Formula, Symmetry, System, experimental value, Theory, Remark, Result
Ga2MnBr4Cl4, C2/m, -, -, HSE06, -, highest Mn on-site moment magnitude within atom-centered spheres 4.52 μ_B
Pd4Zr3Si4, Immm, -, -, r2SCAN, -, stiffness coefficient c44 92.5 GPa; stiffness coefficient c55 90.6 GPa; stiffness coefficient c66 108 GPa
"a-Si–Al–B–O–N (23.1 at.% Si, 12 at.% Al, 6.2 at.% B, 29.4 at.% O and 29.4 at.% N)", -, -, -, r2SCAN with HSE06's shift, a learned potential made the glass, calculated Tauc-plot optical bandgap 5.372 eV; real part of the refractive index at 633 nm 1.805
RuSi7, R-3, (02-21) slab, -, r2SCAN, -, specific surface energy 1.16 J m⁻²
AuCoSe2, R-3m, electrons in the conduction band, -, r2SCAN + spin-orbit coupling, "The undoped crystal's own electrons and holes change the coefficient by 10 μV/K or more up to 10²⁰ per cm³ at 300 K, up to 10²⁰ at 600 K and up to 10²¹ at 900 K, and the second set's often at heavier doping and lower temperature too. Those values hang on the overlap, and on giving electrons and holes the same relaxation time. r2SCAN can close a real gap. HSE06 gives these bands a gap of 0.36 eV", maximum power factor divided by relaxation time at 600 K with a Seebeck coefficient magnitude of at least 100 μV/K 49 ×10¹⁰ W/(m K² s)
Cu3SmBa2O6, P4/mmm, "(001) slab, top layer Ba, then O and, on the other side, top layer Cu, then 2 O", -, r2SCAN, -, surface energy γ̄ (mean of top and bottom surfaces) 1.31 J m⁻²; tensile surface stress averaged over both faces and all in-plane directions 1.7 N/m
Cd2Au2AgMgY3, Amm2, -, -, r2SCAN, -, "ħω_p (intraband, unscreened) 4.01 eV; minimum unscreened plasma energy over polarizations 3.42 eV; lowest plasmon energy 6.39 eV; LSPR quality factor −ε′/ε″ (λ = 633 nm) 0.25; solar absorptance α_s (opaque) 38 %; luminous transmittance of a 10 nm thick film 26 %"
WVCa2O6, P2_1/c, -, -, r2SCAN+U, -, magnetic moment 0.00 Bohr magnetons per atom
hexagonal Pt3U, -, -, "ordered moment = 0.02 μB (single crystal, for U, approximate, neutron diffraction)", r2SCAN, -, maximum atomic magnetic moment μ_max 1.74 μ_B; saturation magnetisation μ_0M_s 0.31 T; spin polarization ratio at the Fermi energy (absolute value) 77 %; energy of the lowest non-ferromagnetic order relative to the ferromagnetic state 14 meV per magnetic atom
GaIrB, Cmcm, -, -, r2SCAN, -, enthalpy of formation -0.28 eV/atom
BaY6Si3B6O24F2, P3m1, electrons, -, HSE06 + spin-orbit coupling, -, Seebeck coefficient α for a doping density of 1e+18/cm³ at 600 K -564 μV/K; Seebeck coefficient α for a doping density of 1e+19/cm³ at 600 K -366 μV/K; Seebeck coefficient α for a doping density of 1e+20/cm³ at 600 K -180 μV/K; Seebeck coefficient α for a doping density of 1e+21/cm³ at 600 K -42 μV/K
PbB2O4, Cccm, -, -, MACE-MPA-0 (machine-learned potential), -, polycrystalline shear modulus in the Voigt-Reuss-Hill approximation 45.89 GPa; VRH-averaged elastic modulus E 120.0 GPa; polycrystalline Poisson's ratio ν (Hill average) 0.307; longitudinal sound speed in the polycrystalline material 5.218 km s⁻¹; transverse elastic wave velocity in the polycrystal 2.753 km s⁻¹; Debye temperature (elastic) 406.3 K
a-In2O3, -, "point defect Mo_In, arithmetic mean over sites", -, HSE06, this method failed its lab check; a learned potential made the glass, Anderson effective correlation energy U for the +2 charge state 0.79 eV
IrMoNbZr, F-43m, -, -, r2SCAN, -, absorptive part of the interband relative permittivity at 0.5 eV 42; absorptive part of the interband relative permittivity at 0.75 eV 41; absorptive part of the interband relative permittivity at 1 eV 48; absorptive part of the interband relative permittivity at 1.25 eV 41; absorptive part of the interband relative permittivity at 1.5 eV 37; absorptive part of the interband relative permittivity at 2 eV 33
C14 ScFe2, P63/mmc, -, -, PBE0, -, enthalpy of formation -0.07 eV/atom
amorphous Ta92Nb8 oxide, -, -, -, r2SCAN+rVV10, a learned potential made the glass, optical dielectric constant 4.24; ε_static 19.9
C21H15NO8, P1, -, -, r2SCAN+rVV10, -, main component V_zz of the EFG tensor at N 2.14 ×10²¹ V/m²; asymmetry parameter of the electric field gradient at N 0.08; magnitude of C_Q(N) 1.06 MHz; highest-frequency N NQR line 0.812 MHz
AlInV4C2, P-6m2, -, -, HSE06, doubtful: it includes the strain energy of another functional's geometry, enthalpy of formation -0.54 eV/atom
MnNiSe4, P2/m, -, -, r2SCAN+rVV10, -, maximum spin moment within an atomic sphere 3.11 μ_B
Ba2Si3O8, P2_1, -, -, r2SCAN, signs depend on the cell's orientation, d34 coefficient -0.8 pC/N; d36 coefficient 0.0 pC/N
Nd2CuGe2O8, Cm, -, -, r2SCAN, -, effective mass of electrons along the crystallographic c axis 7.5 m₀
PdIrF6, R-3, -, -, r2SCAN and HSE06, -, electronic dielectric constant 3.33; ionic dielectric constant ε_ion 2.00; refraction index 1.83; birefringence δ 0.077; below-bandgap Fresnel reflectance 0.085; optical polarizability 11.0 Å³ per formula unit
Rh6FeMn, P4/mmm, -, -, r2SCAN, -, Mn 3d partial density of states at the Fermi level per eV per Mn atom 0.44; Fe 3d partial density of states at the Fermi level per eV per Fe atom 0.38; Rh 4d partial density of states at the Fermi level per eV per Rh atom 0.91
Ga7PtBa2, P-4m2, -, -, r2SCAN, -, Fermi-level DOS including spin-orbit effects 0.44 per eV per atom
Ba3Sc2Cu2O5S2, I4/mmm, -1.5% uniaxial strain along [001], -, PBEsol, -, lowest q = 0 optical phonon frequency ν_opt (minus sign if imaginary) 39.97 cm^-1; average ε_∞ 6.076; static refractive index n(0) averaged over directions 2.465
cubic AlLaO3, -, -, "AlLaO3 (perovskite, R-3c): formation enthalpy = -1801.6 kJ/mol (298 K)", MACE-MPA-0 (machine-learned potential), -, enthalpy of formation -3.46 eV/atom
La2YAg6, P6/mmm, -, -, r2SCAN, -, density of states at the Fermi energy 0.76 per eV per atom
SnMgO3, I4/mcm, -, -, r2SCAN + spin-orbit coupling, -, hole-band spin splitting 0.00 meV; α (VB spin splitting) 0.00 eV Å; SOC-induced conduction-band spin splitting 0.00 meV; conduction-band spin-splitting coefficient α 0.00 eV Å
Ru3Al2Si3, P-1, -, -, r2SCAN, -, E above hull 0.0 meV atom⁻¹; cohesive energy per atom 5.71 eV/atom; density 6.58 g/cm3
"a-Si–Mg–O–N (37.2 at.% Si, 5.6 at.% Mg, 11.4 at.% O and 45.7 at.% N)", -, -, -, r2SCAN+rVV10, a learned potential made the glass, harmonic c_V at 100 K 0.185 J/(g K); harmonic c_V at 150 K 0.341 J/(g K); harmonic c_V at 200 K 0.483 J/(g K); harmonic c_V at 250 K 0.607 J/(g K); harmonic c_V at 300 K 0.711 J/(g K); harmonic c_V at 400 K 0.867 J/(g K)
ScLaBa3S6, R-3c, electrons in the conduction band, -, HSE06 + spin-orbit coupling, -, Seebeck coefficient α for a doping density of 1e+18/cm³ at 900 K -722 μV/K; Seebeck coefficient α for a doping density of 1e+19/cm³ at 900 K -524 μV/K; Seebeck coefficient α for a doping density of 1e+20/cm³ at 900 K -324 μV/K; Seebeck coefficient α for a doping density of 1e+21/cm³ at 900 K -111 μV/K
MoNi2O6, P4_2/mnm, -, -, r2SCAN+U, -, magnetic moment 0.00 Bohr magnetons per atom